compound & space group & system & theory & remark & result & lab value \\
\hline
hafnium-silicon-nitrogen-oxygen glass (18.2 at.% Hf, 18.2 at.% Si, 18.2 at.% N and 45.5 at.% O) & - & La at the Hf position (LaHf), mean over sites & HSE & this method missed its lab check in oxides; a learned potential made the glass; only 2 of 6 sites gave a value & vertical charge transition level above the VBM, charge -1 to 0 -0.03 eV; vertical transition level (-1 → 0), depth below the conduction band minimum 4.33 eV & - \\
orthorhombic intermetallic Ba$_4$Zn$_3$Ga & Pmm2, #25 & - & r²SCAN & - & Ba 5d partial density of states at the Fermi level per eV per Ba atom 0.93; Zn 3d partial density of states at the Fermi level per eV per Zn atom 0.006; Ga 4s partial density of states at the Fermi level per eV per Ga atom 0.009; Ga 4p partial density of states at the Fermi level per eV per Ga atom 0.33 & - \\
monoclinic HfSe$_3$ (hafnium selenide) & P2$_1$/m, #11 & - & r²SCAN+rVV10 & - & rms vibrational amplitude of hafnium along a single axis at T = 298 K 0.082 Å; rms vibrational amplitude of selenium along a single axis at T = 298 K 0.100 Å & - \\
RbAs2F7 & P1 & - & r²SCAN shifted to the HSE06 gap & - & refractive index at 589 nm in a direction 52° from the b axis 1.48; refractive index at 589 nm for light polarized at 16° to a 1.50; refractive index n for 589 nm light polarised at 24° to the c axis 1.56 & - \\
triclinic V$_4$O$_7$F$_5$ & P1, #1 & - & r²SCAN+U shifted to the HSE06 gap & - & static refractive index n(0) 2.12; high-frequency dielectric constant 4.47; RI at 589 nm 2.23; static electronic birefringence 0.264; birefringence Δn at 589 nm 0.310; energy at which direct absorption first reaches 1 per micrometre 2.37 eV & - \\
GeAs2 & Pbam & holes & HSE06 with spin–orbit coupling & - & thermoelectric power (TEP) at 600 K with doping of 1e+18 per cubic centimetre 617 μV K⁻¹; thermoelectric power (TEP) at 600 K with doping of 1e+19 per cubic centimetre 420 μV K⁻¹; thermoelectric power (TEP) at 600 K with doping of 1e+20 per cubic centimetre 228 μV K⁻¹; thermoelectric power (TEP) at 600 K with doping of 1e+21 per cubic centimetre 55 μV K⁻¹ & - \\
yavapaiite-type BaGe(PO$_4$)$_2$ & C2/m, #12 & Tb at the Ba position (TbBa) & r²SCAN with HSE06 band edges & - & N$_{unpaired}$ (excluding 4f, q = +1) 0.00; N$_{unpaired}$ (excluding 4f, q = 0) 1; N$_{unpaired}$ (excluding 4f, q = -1) 0.00 & - \\
Mg8InBi6 & R-3 & - & r²SCAN+rVV10 & - & 15 component of the elastic stiffness tensor in Voigt notation 1.0 GPa & - \\
β-Si$_3$N$_4$ & - & B at the Si position adjacent to Mg at the Si position (BSi–MgSi) & HSE & shallow levels aren't counted & lowest charge at which the defect is stable -3 e & - \\
tetragonal CaNiGeN & P4/nmm, #129 & - & r²SCAN & - & N-site V$_{zz}$ 2.27 ×10²¹ V/m²; N quadrupolar asymmetry parameter η$_Q$ 0.00; magnitude of C$_Q$(N) 1.12 MHz; highest N NQR frequency 0.841 MHz & - \\
tetragonal intermetallic Mg$_2$CuIn$_8$(113) surface & P4/mmm, #123 & - & r²SCAN & - & electron work function 3.93 eV & - \\
monoclinic AgPb$_2$Br$_5$ (silver lead bromide) & C2/c, #15 & - & HSE & - & calculated direct band gap 3.01 eV; calculated SOC-corrected band gap 2.41 eV; calculated direct band gap with SOC 2.44 eV & - \\
Ge in place of Si at the interface of NiSi(101) on Si(111) & - & 1.95×10¹⁴ per cm² & r²SCAN & an idealized interface; this method failed its lab check & n-type Schottky barrier height 0.39 eV; φ$_B$,p 0.39 eV & - \\
Mg$_{0.875}$Hg$_{0.125}$Se/Hg$_{0.1875}$Mg$_{0.8125}$S$_{0.1875}$Se$_{0.8125}$ heterostructure, coherently strained to (001)-oriented InP & - & - & HSE06 with spin–orbit coupling & - & conduction-band edge of Hg0.1875Mg0.8125S0.1875Se0.8125 above that of Mg0.875Hg0.125Se -0.115 eV; valence-band edge of Mg0.875Hg0.125Se above that of Hg0.1875Mg0.8125S0.1875Se0.8125 -0.012 eV; calculated E$_g$(Mg0.875Hg0.125Se) 2.630 eV; calculated E$_g$(Hg$_{0.1875}$Mg$_{0.8125}$S$_{0.1875}$Se$_{0.8125}$) 2.503 eV & - \\
rhombohedral ordered Mg$_{0.2}$Zn$_{0.8}$Se$_{0.2}$Te$_{0.8}$ & R3m, #160 & - & GGA-PBEsol & - & min. optical phonon freq. at Γ (imag. as negative) 25.73 1/cm & - \\
PdSnSe3 & C2/m & at 300 K & r²SCAN+rVV10 & - & κ-weighted median phonon group velocity for transport along the most conductive direction 2.0 km s⁻¹; median τ of heat-carrying phonons along the κ$_{max}$ direction 13 ps & - \\
tetragonal intermetallic Fe$_2$PtAl & P4/mmm, #123 & - & r²SCAN & - & magnetisation μ$_{0M}$ 1.20 T; spin polarization at E$_F$ -51 % & - \\
rhombohedral MgLa$_2$HfO$_6$ (magnesium lanthanum hafnium oxide) & R$\bar{3}$, #148 & on the lattice of MgLa2GeO6 & LDA+U & - & min. optical phonon freq. at Γ (imag. as negative) -84.28 1/cm; mean high-frequency relative permittivity 4.940; long-wavelength index of refraction (isotropic average) 2.223; birefringence Δn (n$_e$ − n$_o$) -0.095 & - \\
monoclinic LaNbO$_4$ (lanthanum niobium oxide) & P2/c, #13 & - & r²SCAN & - & high-frequency dielectric constant 4.56; ionic dielectric constant ε$_{ion}$ 13.1; refr. index 2.13; Δn 0.117; normal-incidence reflectance below the band gap 0.131; α$_{el}$ 10.7 Å³ per formula unit & LaNbO4 (C2/c): refractive index = 2.087 (at 589 nm, least principal value) \\
ilmenite-type LiNbO$_3$(0001) surface & R$\bar{3}$, #148 & - & r²SCAN+rVV10 & - & valence band maximum below the vacuum level 6.99 eV & - \\
orthorhombic CsCdPdF$_6$ (cesium cadmium palladium fluoride) & Imma, #74 & - & r²SCAN & - & calculated band gap 0.66 eV & - \\
Pt4AgBi & F-43m & - & r²SCAN & - & absorptive part of the interband relative permittivity at 3 eV 18; absorptive part of the interband relative permittivity at 5 eV 7.6 & - \\
tetragonal MnCrNbO$_6$ (manganese chromium niobium oxide) & P4$_2$nm, #102 & - & r²SCAN & - & site magnetic moment (max.) 2.51 μ_B; magnetisation μ$_{0M}$ 0.00 T; energy change from FM to the most stable non-FM ordering -15 meV per magnetic atom & - \\
orthorhombic intermetallic V$_2$CuGa & Pmmm, #47 & - & r²SCAN & - & number of electrons in occupied 4p states per Ga atom 2.6; occupied Ga 4p band centre relative to E$_F$ -3.51 eV & - \\